Calculated properties

Crystal & Symmetry & Theory & Result \\
\hline
Au3In20MoSe32 & Cm & r2SCAN+rVV10 & unit cell volume (Z = 2) 3130 Å³ \\
InNbN$_2$ & P6$_3$/mmc & HSEsol & unit cell volume (8 atoms) 89.04 Å³ \\
spinel CuCr$_2$Se$_4$ & - & DFT-PBEsol & unit cell volume 1069 Å³; number of formula units Z 8; volume per atom 19.08 Å³ \\
Li$_2$SnN$_2$ & P$\bar{3}$m1 & DFT-PBEsol & unit cell volume 49.98 Å³; number of atoms in the cell 5 \\
Ga2Te3 & Fd-3 & r2SCAN+rVV10 & unit cell volume (240 atoms) 8326 Å³; volume per atom 34.69 Å³ \\
Cr$_3$CP & Cmcm & SevenNet-0 (machine-learned potential) & unit cell volume (20 atoms) 213.1 Å³ \\
Ta$_2$MoCd & Fm$\bar{3}$m & DFT-PBEsol & unit cell volume 277.3 Å³; number of atoms in the cell 16 \\
Pb6S2SeTe3 & C2/m & DFT-r2SCAN & unit cell volume (Z = 2) 744.8 Å³; volume per atom 31.03 Å³ \\
SnGeSi2O8 & P3 & MACE-MPA-0 (machine-learned potential) & unit cell volume (12 atoms) 220.5 Å³; volume per atom 18.38 Å³ \\
RuO2 & Pa-3 & DFT-HSE06 & unit cell volume 113.9 Å³; number of formula units Z 4 \\
BaTaN2 & P4/nmm & DFT-r2SCAN & unit cell volume (8 atoms) 137.8 Å³; volume per atom 17.23 Å³ \\
Fr$_2$MoBr$_6$ & Fm$\bar{3}$m & r2SCAN+U+rVV10 & unit cell volume 1256 Å³; number of atoms in the cell 36; volume per atom 34.89 Å³ \\
SiBiSe$_3$ & P$\bar{3}$1m & r2SCAN+rVV10 & unit cell volume (10 atoms) 275.7 Å³; volume per atom 27.57 Å³ \\
Y$_3$LiAl$_3$Ge$_2$ & P$\bar{6}$2m & r2SCAN+SOC & unit cell volume 180.0 Å³; number of atoms in the cell 9 \\
LiRuGa$_2$ & Fm$\bar{3}$m & revTPSS & unit cell volume 213.0 Å³; number of atoms in the cell 16; volume per atom 13.31 Å³ \\
Ca2SO & Pmma & WC & unit cell volume (Z = 2) 143.7 Å³ \\